AgCuBr2 [P3m1]
functional: PBE
unit-cell volume (4 atoms): 107.9 Å³

C15 GdFe2
functional: MACE-MPA-0 (a learned potential that was trained on PBE), at its own relaxed structure and not DFT's
unit cell volume (Z = 8): 390.2 Å³
volume per atom: 16.26 Å³

Li2TlZn4GaS8 [P-42m]
functional: r2SCAN+rVV10
volume of the unit cell: 324.5 Å³
number of formula units Z: 1
volume per atom: 20.28 Å³

WCoSi [Pnma]
functional: rVV10
unit cell volume (Z = 4): 153.8 Å³
volume per atom: 12.81 Å³

NbSi4C5 [R3m]
functional: PET-MAD-S 1.6 (machine-learned potential)
cell volume V (hexagonal axes, Z = 3): 333.0 Å³
volume per atom: 11.10 Å³

In2Al2PSb3 [R3m]
functional: r²SCAN
unit cell volume (hexagonal axes): 1432 Å³
number of atoms in the cell: 48
volume per atom: 29.84 Å³

AlCrF6 [R-3]
functional: r2SCAN+U
conventional cell volume (hexagonal axes, 24 atoms): 268.6 Å³
volume per atom: 11.19 Å³

Hf2FePtSb2 [I-42d]
functional: LDA
unit cell volume: 460.6 Å³
number of formula units Z: 4
volume per atom: 19.19 Å³

MgYScAl [F-43m]
functional: OFR2
unit-cell volume: 357.4 Å³
number of atoms in the cell: 16

AgBa2AsO6 [I4/m]
functional: r²SCAN
unit-cell volume: 273.4 Å³
number of formula units Z: 2

tetragonal platinum(II) sulfide
functional: r2SCAN+rVV10
cell volume (4 atoms): 73.80 Å³
volume per atom: 18.45 Å³

Ag7BiCu8Al16S32 [Cmm2]
functional: r²SCAN
cell volume (128 atoms): 2552 Å³
volume per atom: 19.94 Å³

dysprosium vanadate [I4_1/amd]
functional: MACE-MPA-0 (machine-learned potential)
volume of the unit cell: 333.6 Å³
number of atoms in the cell: 24

Mo3Zn2N [P4_132]
functional: revTPSS
unit cell volume (24 atoms): 307.2 Å³

LiCuMnTe2 [Fdd2]
functional: r²SCAN
unit cell volume: 963.6 Å³
number of formula units Z: 8
volume per atom: 24.09 Å³

Ti4NbGa3 [I4/mmm]
functional: PET-OMAD-S (machine-learned potential)
unit cell volume: 250.6 Å³
number of formula units Z: 2